DFT results

We ran r2SCAN on Al<sub>2</sub>Au<sub>3</sub>Mn (Cmmm, No. 65) and found that its plasma frequency is 4.91 eV, its rms Fermi velocity is 7.16 ×10⁵ m/s, its resistivity times mean free path is 16.2 ×10⁻¹⁶ Ω m², its lowest plasma frequency is 4.02 eV, its highest plasma frequency is 6.29 eV and its resistivity times mean free path along best axis is 10.6 ×10⁻¹⁶ Ω m².

We ran r2SCAN on Al<sub>7</sub>Mn<sub>5</sub>Y (Cm, No. 8) and found that its plasma frequency is 1.50 eV, its rms Fermi velocity is 1.57 ×10⁵ m/s, its resistivity times mean free path is 37.3 ×10⁻¹⁶ Ω m², its lowest plasma frequency is 1.32 eV, its highest plasma frequency is 1.60 eV and its resistivity times mean free path along best axis is 32.0 ×10⁻¹⁶ Ω m².

When Ag<sub>6</sub>GaSn (P4/mmm, No. 123) is calculated with r2SCAN, the plasma frequency is 7.74 eV, the rms Fermi velocity is 11.4 ×10⁵ m/s, the resistivity times mean free path is 9.67 ×10⁻¹⁶ Ω m², the lowest plasma frequency is 7.68 eV, the highest plasma frequency is 7.77 eV and the resistivity times mean free path along best axis is 9.60 ×10⁻¹⁶ Ω m².

We ran r²SCAN+rVV10 on Ba3Si (Pnma) and found that its plasma frequency is 0.79 eV, its rms Fermi velocity is 1.56 ×10⁵ m/s, its resistivity times mean free path is 136 ×10⁻¹⁶ Ω m², its lowest plasma frequency is 0.68 eV, its highest plasma frequency is 0.85 eV and its resistivity times mean free path along best axis is 118 ×10⁻¹⁶ Ω m².

When In<sub>2</sub>RhZr (Cmcm, No. 63) is calculated with r2SCAN, the plasma frequency is 3.26 eV, the rms Fermi velocity is 5.55 ×10⁵ m/s, the resistivity times mean free path is 27.7 ×10⁻¹⁶ Ω m², the lowest plasma frequency is 2.12 eV, the highest plasma frequency is 4.13 eV and the resistivity times mean free path along best axis is 18.1 ×10⁻¹⁶ Ω m².

We ran r²SCAN+rVV10 on La6Sb5As (C2/m) and found that its plasma frequency is 0.93 eV, its rms Fermi velocity is 3.96 ×10⁵ m/s and its resistivity times mean free path is 235 ×10⁻¹⁶ Ω m².

When Al<sub>8</sub>Ga<sub>2</sub>Pd<sub>3</sub> (Cmmm, No. 65) is calculated with r2SCAN, the plasma frequency is 4.11 eV, the rms Fermi velocity is 7.68 ×10⁵ m/s, the resistivity times mean free path is 23.5 ×10⁻¹⁶ Ω m², the lowest plasma frequency is 3.65 eV, the highest plasma frequency is 4.56 eV and the resistivity times mean free path along best axis is 19.8 ×10⁻¹⁶ Ω m².

When Au<sub>4</sub>Ga<sub>4</sub>La (P4<sub>2</sub>/nmc, No. 137) is calculated with r2SCAN, the plasma frequency is 4.45 eV, the rms Fermi velocity is 6.20 ×10⁵ m/s, the resistivity times mean free path is 16.4 ×10⁻¹⁶ Ω m², the lowest plasma frequency is 3.79 eV, the highest plasma frequency is 4.75 eV and the resistivity times mean free path along best axis is 14.2 ×10⁻¹⁶ Ω m².